Computed values

According to r²SCAN with HSE06 band edges, a Bi monovacancy in BiScO3 [Pnma] (direct coordinates 0.11 0.25 0.19, Wyckoff symbol 4c) (remark: The perfect crystal gains by a distortion that a defect or a carrier set off in another calculation, so it is probably unstable at 0 K, and these numbers are for the undistorted form) has a number of unpaired electrons in the +1 charge state of 0.00, a number of unpaired electrons in the 0 charge state of 1, a number of unpaired electrons in the -1 charge state of 0.00, a number of unpaired electrons in the -2 charge state of 1 and a number of unpaired electrons in the -3 charge state of 0.00.